Task: estimate the r²SCAN result for a neutral Ni vacancy (site 2 of 3) in Ca2Ni4ZnP3 (P-4m2) (30-atom cell).
Answer: density of states within about 0.4 eV of the Fermi energy 0.487 states/eV per atom